First-principles data

With DFT (r2SCAN), we obtain for RhF3 (R-3c) a principal EFG component V<sub>zz</sub> at the Rh site of -1.47 ×10²¹ V/m², an EFG asymmetry (Rh) of 0.00, a principal EFG component V<sub>zz</sub> at the F site of 18.5 ×10²¹ V/m² and an EFG asymmetry (F) of 0.66.
With r²SCAN+U, we obtain for magnesium nickel platinum oxide (Mg<sub>3</sub>Ni<sub>3</sub>PtO<sub>8</sub>) (R-3m) a principal EFG component V<sub>zz</sub> at the Mg site of -0.34 ×10²¹ V/m², an EFG asymmetry (Mg) of 0.35, an absolute value of eQV_zz/h at the magnesium nucleus of 1.64 MHz, a highest NQR transition frequency for Mg of 0.481 MHz, a principal EFG component V<sub>zz</sub> at the Ni site of 0.64 ×10²¹ V/m² and an EFG asymmetry (Ni) of 0.29.
Calculations on LaCeH2Se2 (P-6m2) with DFT (r2SCAN) yield a principal EFG component V<sub>zz</sub> at the La site of 8.17 ×10²¹ V/m², an EFG asymmetry (La) of 0.03, an absolute value of eQV_zz/h at the lanthanum nucleus of 40.7 MHz, a highest NQR transition frequency for La of 8.72 MHz, a principal EFG component V<sub>zz</sub> at the Se site of 2.87 ×10²¹ V/m² and an EFG asymmetry (Se) of 0.06.
With r²SCAN+rVV10, we obtain for Sn<sub>2</sub>AsSe (I4<sub>1</sub>/amd) a principal EFG component V<sub>zz</sub> at the Sn site of -9.34 ×10²¹ V/m², an EFG asymmetry (Sn) of 0.53, a principal EFG component V<sub>zz</sub> at the As site of -6.03 ×10²¹ V/m², an EFG asymmetry (As) of 0.00, an absolute value of eQV_zz/h at the arsenic nucleus of 45.3 MHz and a highest NQR transition frequency for As of 22.7 MHz.
Calculations on C<sub>2</sub>H<sub>14</sub>N<sub>2</sub>O<sub>6</sub>P<sub>2</sub> (P2<sub>1</sub>/c) with r²SCAN+rVV10 yield a principal EFG component V<sub>zz</sub> at the C site of 3.38 ×10²¹ V/m², an EFG asymmetry (C) of 0.40, a principal EFG component V<sub>zz</sub> at the P site of 3.51 ×10²¹ V/m², an EFG asymmetry (P) of 0.13, a principal EFG component V<sub>zz</sub> at the N site of 2.88 ×10²¹ V/m² and an EFG asymmetry (N) of 0.10.
With r²SCAN+rVV10, we obtain for In(SeH)Se (Pc) a principal EFG component V<sub>zz</sub> at the In site of -10.4 ×10²¹ V/m², an EFG asymmetry (In) of 0.14, an absolute value of eQV_zz/h at the indium nucleus of 194 MHz, a highest NQR transition frequency for In of 32.2 MHz, a principal EFG component V<sub>zz</sub> at the H site of 1.54 ×10²¹ V/m² and an EFG asymmetry (H) of 0.12.
Calculations on CsMnI<sub>2</sub>Cl (P4/mmm) with r²SCAN+U+rVV10 yield a principal EFG component V<sub>zz</sub> at the Cs site of -0.27 ×10²¹ V/m², an EFG asymmetry (Cs) of 0.00, an absolute value of eQV_zz/h at the cesium nucleus of 0.022 MHz, a highest NQR transition frequency for Cs of 0.005 MHz, a principal EFG component V<sub>zz</sub> at the Mn site of -2.91 ×10²¹ V/m² and an EFG asymmetry (Mn) of 0.00.
Calculations on copper gallium chromium selenide (CuGaCrSe<sub>4</sub>) (P4<sub>1</sub>22) with DFT (r2SCAN) yield a principal EFG component V<sub>zz</sub> at the Cu site of -0.52 ×10²¹ V/m², an EFG asymmetry (Cu) of 0.63, an absolute value of eQV_zz/h at the copper nucleus of 2.75 MHz, a highest NQR transition frequency for Cu of 1.46 MHz, a principal EFG component V<sub>zz</sub> at the Ga site of -0.27 ×10²¹ V/m² and an EFG asymmetry (Ga) of 0.23.
With r²SCAN+rVV10, we obtain for CsNa<sub>2</sub>TeCl (Cmcm) a principal EFG component V<sub>zz</sub> at the Cs site of -5.87 ×10²¹ V/m², an EFG asymmetry (Cs) of 0.27, an absolute value of eQV_zz/h at the cesium nucleus of 0.487 MHz, a highest NQR transition frequency for Cs of 0.103 MHz, a principal EFG component V<sub>zz</sub> at the Na site of -0.12 ×10²¹ V/m² and an EFG asymmetry (Na) of 0.54.
With DFT (r2SCAN), we obtain for Ce<sub>2</sub>Ni<sub>3</sub>Os intermetallic (R-3m) a principal EFG component V<sub>zz</sub> at the Ni site of -2.99 ×10²¹ V/m², an EFG asymmetry (Ni) of 0.88, an absolute value of eQV_zz/h at the nickel nucleus of 11.7 MHz and a highest NQR transition frequency for Ni of 6.57 MHz.
With DFT (r2SCAN), we obtain for SrScPd (P4/nmm) a principal EFG component V<sub>zz</sub> at the Sr site of -0.38 ×10²¹ V/m², an EFG asymmetry (Sr) of 0.00, an absolute value of eQV_zz/h at the strontium nucleus of 2.77 MHz, a highest NQR transition frequency for Sr of 0.462 MHz, a principal EFG component V<sub>zz</sub> at the Sc site of 1.76 ×10²¹ V/m² and an EFG asymmetry (Sc) of 0.00.
Calculations on C<sub>4</sub>H<sub>7</sub>CdN<sub>3</sub>O<sub>6</sub>S (P-1) with r²SCAN+rVV10 yield a principal EFG component V<sub>zz</sub> at the Cd site of -5.55 ×10²¹ V/m², an EFG asymmetry (Cd) of 0.83, a principal EFG component V<sub>zz</sub> at the S site of 23.0 ×10²¹ V/m², an EFG asymmetry (S) of 0.64, an absolute value of eQV_zz/h at the sulfur nucleus of 38.5 MHz and a highest NQR transition frequency for S of 20.5 MHz.
With DFT (r2SCAN), we obtain for Sr3Co4Si4 (I-43m) a principal EFG component V<sub>zz</sub> at the Sr site of -15.2 ×10²¹ V/m², an EFG asymmetry (Sr) of 0.00, an absolute value of eQV_zz/h at the strontium nucleus of 112 MHz, a highest NQR transition frequency for Sr of 18.7 MHz, a principal EFG component V<sub>zz</sub> at the Co site of 0.90 ×10²¹ V/m² and an EFG asymmetry (Co) of 0.00.
With DFT (r2SCAN), we obtain for HfNi<sub>2</sub>ZnAl<sub>4</sub> intermetallic (I4/mmm) a principal EFG component V<sub>zz</sub> at the Al site of 2.11 ×10²¹ V/m², an EFG asymmetry (Al) of 0.38, an absolute value of eQV_zz/h at the aluminum nucleus of 7.46 MHz and a highest NQR transition frequency for Al of 2.18 MHz.
Calculations on Y5Rh4In (P4/mmm) with DFT (r2SCAN) yield a principal EFG component V<sub>zz</sub> at the In site of -9.66 ×10²¹ V/m², an EFG asymmetry (In) of 0.00, an absolute value of eQV_zz/h at the indium nucleus of 180 MHz and a highest NQR transition frequency for In of 30.1 MHz.
With r²SCAN+rVV10, we obtain for C<sub>8</sub>H<sub>17</sub>NO<sub>8</sub> (P-1) a principal EFG component V<sub>zz</sub> at the N site of -2.94 ×10²¹ V/m², an EFG asymmetry (N) of 0.93, an absolute value of eQV_zz/h at the nitrogen nucleus of 1.46 MHz and a highest NQR transition frequency for N of 1.43 MHz.
With r²SCAN+U, we obtain for potassium copper zinc fluoride (K<sub>4</sub>CuZn<sub>3</sub>F<sub>12</sub>) (I4/mmm) a principal EFG component V<sub>zz</sub> at the K site of 0.194 ×10²¹ V/m², an EFG asymmetry (K) of 0.78, an absolute value of eQV_zz/h at the potassium nucleus of 0.283 MHz, a highest NQR transition frequency for K of 0.156 MHz, a principal EFG component V<sub>zz</sub> at the Cu site of 30.3 ×10²¹ V/m² and an EFG asymmetry (Cu) of 0.00.
With DFT (r2SCAN), we obtain for BaAgO2 (P4/mmm) a principal EFG component V<sub>zz</sub> at the O site of 16.7 ×10²¹ V/m², an EFG asymmetry (O) of 0.19, an absolute value of eQV_zz/h at the oxygen nucleus of 10.3 MHz and a highest NQR transition frequency for O of 3.08 MHz.
Calculations on CaGe(SO<sub>4</sub>)<sub>3</sub> (R3c) with DFT (r2SCAN) yield a principal EFG component V<sub>zz</sub> at the Ca site of 2.42 ×10²¹ V/m², an EFG asymmetry (Ca) of 0.00, an absolute value of eQV_zz/h at the calcium nucleus of 2.39 MHz, a highest NQR transition frequency for Ca of 0.511 MHz, a principal EFG component V<sub>zz</sub> at the Ge site of -0.86 ×10²¹ V/m² and an EFG asymmetry (Ge) of 0.00.
With r²SCAN+U, we obtain for HfGeVO<sub>6</sub> (P4<sub>2</sub>nm) a principal EFG component V<sub>zz</sub> at the Hf site of 17.5 ×10²¹ V/m², an EFG asymmetry (Hf) of 0.25, an absolute value of eQV_zz/h at the hafnium nucleus of 1424 MHz, a highest NQR transition frequency for Hf of 303 MHz, a principal EFG component V<sub>zz</sub> at the Ge site of 2.21 ×10²¹ V/m² and an EFG asymmetry (Ge) of 0.60.
Calculations on titanium vanadium phosphide (TiVP<sub>2</sub>) (P-3m1) with DFT (r2SCAN) yield a principal EFG component V<sub>zz</sub> at the Ti site of -4.15 ×10²¹ V/m², an EFG asymmetry (Ti) of 0.08, an absolute value of eQV_zz/h at the titanium nucleus of 24.8 MHz, a highest NQR transition frequency for Ti of 5.30 MHz, a principal EFG component V<sub>zz</sub> at the V site of -3.05 ×10²¹ V/m² and an EFG asymmetry (V) of 0.25.
With DFT (r2SCAN), we obtain for Zr<sub>4</sub>Al intermetallic (I4/m) a principal EFG component V<sub>zz</sub> at the Zr site of 0.76 ×10²¹ V/m², an EFG asymmetry (Zr) of 0.44, an absolute value of eQV_zz/h at the zirconium nucleus of 3.24 MHz, a highest NQR transition frequency for Zr of 0.938 MHz and a principal EFG component V<sub>zz</sub> at the Al site of 0.00 ×10²¹ V/m².
Calculations on Ca<sub>6</sub>AgGa intermetallic (I4/mmm) with DFT (r2SCAN) yield a principal EFG component V<sub>zz</sub> at the Ag site of 0.48 ×10²¹ V/m², an EFG asymmetry (Ag) of 0.00, a principal EFG component V<sub>zz</sub> at the Ga site of 0.16 ×10²¹ V/m², an EFG asymmetry (Ga) of 0.00, an absolute value of eQV_zz/h at the gallium nucleus of 0.676 MHz and a highest NQR transition frequency for Ga of 0.338 MHz.
Calculations on calcium iron niobium nitride (CaFeNb<sub>2</sub>N<sub>4</sub>) (Cmcm) with DFT (r2SCAN) yield a principal EFG component V<sub>zz</sub> at the Ca site of 2.89 ×10²¹ V/m², an EFG asymmetry (Ca) of 0.16, an absolute value of eQV_zz/h at the calcium nucleus of 2.85 MHz, a highest NQR transition frequency for Ca of 0.608 MHz, a principal EFG component V<sub>zz</sub> at the Fe site of 3.64 ×10²¹ V/m² and an EFG asymmetry (Fe) of 0.85.
With DFT (r2SCAN), we obtain for Ti<sub>3</sub>PS<sub>3</sub> (I4<sub>1</sub>32) a principal EFG component V<sub>zz</sub> at the Ti site of -1.11 ×10²¹ V/m², an EFG asymmetry (Ti) of 0.44, an absolute value of eQV_zz/h at the titanium nucleus of 6.66 MHz, a highest NQR transition frequency for Ti of 1.40 MHz, a principal EFG component V<sub>zz</sub> at the P site of -0.08 ×10²¹ V/m² and an EFG asymmetry (P) of 0.00.
With r²SCAN+rVV10, we obtain for Y[B(OH)<sub>4</sub>](SO<sub>4</sub>)·2H<sub>2</sub>O (P-1) a principal EFG component V<sub>zz</sub> at the S site of -0.70 ×10²¹ V/m², an EFG asymmetry (S) of 0.18, an absolute value of eQV_zz/h at the sulfur nucleus of 1.18 MHz and a highest NQR transition frequency for S of 0.594 MHz.
Calculations on MoRh<sub>7</sub> intermetallic (Fm-3m) with DFT (r2SCAN) yield a principal EFG component V<sub>zz</sub> at the Mo site of 0.00 ×10²¹ V/m².
Calculations on Sc<sub>2</sub>Ag<sub>4</sub>Zn<sub>5</sub> intermetallic (Fmmm) with DFT (r2SCAN) yield a principal EFG component V<sub>zz</sub> at the Sc site of 3.14 ×10²¹ V/m², an EFG asymmetry (Sc) of 0.17, an absolute value of eQV_zz/h at the scandium nucleus of 16.7 MHz, a highest NQR transition frequency for Sc of 3.57 MHz, a principal EFG component V<sub>zz</sub> at the Ag site of -2.91 ×10²¹ V/m² and an EFG asymmetry (Ag) of 0.91.
Calculations on Rb2TcIBr5 (I4mm) with r²SCAN+rVV10 yield a principal EFG component V<sub>zz</sub> at the Rb site of -0.58 ×10²¹ V/m², an EFG asymmetry (Rb) of 0.28, an absolute value of eQV_zz/h at the rubidium nucleus of 1.87 MHz, a highest NQR transition frequency for Rb of 0.949 MHz, a principal EFG component V<sub>zz</sub> at the Tc site of 0.69 ×10²¹ V/m² and an EFG asymmetry (Tc) of 0.00.
With r²SCAN+rVV10, we obtain for TlSb<sub>3</sub>F<sub>18</sub> (P-3) a principal EFG component V<sub>zz</sub> at the Tl site of -9.51 ×10²¹ V/m², an EFG asymmetry (Tl) of 0.00, a principal EFG component V<sub>zz</sub> at the Sb site of 5.13 ×10²¹ V/m², an EFG asymmetry (Sb) of 0.94, an absolute value of eQV_zz/h at the antimony nucleus of 67.3 MHz and a highest NQR transition frequency for Sb of 18.0 MHz.
With DFT (r2SCAN), we obtain for Mn<sub>4</sub>Pt<sub>15</sub>Zn intermetallic (P4/mmm) a principal EFG component V<sub>zz</sub> at the Zn site of 0.14 ×10²¹ V/m², an EFG asymmetry (Zn) of 0.00, an absolute value of eQV_zz/h at the zinc nucleus of 0.417 MHz and a highest NQR transition frequency for Zn of 0.125 MHz.
With DFT (r2SCAN), we obtain for titanium vanadium hydride (Ti<sub>4</sub>VH<sub>10</sub>) (I4/m) a principal EFG component V<sub>zz</sub> at the Ti site of -0.57 ×10²¹ V/m², an EFG asymmetry (Ti) of 0.86, an absolute value of eQV_zz/h at the titanium nucleus of 3.38 MHz, a highest NQR transition frequency for Ti of 0.665 MHz, a principal EFG component V<sub>zz</sub> at the V site of 0.84 ×10²¹ V/m² and an EFG asymmetry (V) of 0.00.